Calculated properties

When SrSn2ICl5 in Ama2, orthorhombic (ion: Cl, by: vacancy) is calculated with the learned potential PET-MAD (on structures that it relaxed and DFT didn't), the activation energy for Cl vacancy hopping (machine-learned force field) is 0.36 eV and the ML-potential V_Cl diffusion barrier E_mig for transport in all three directions is 0.61 eV.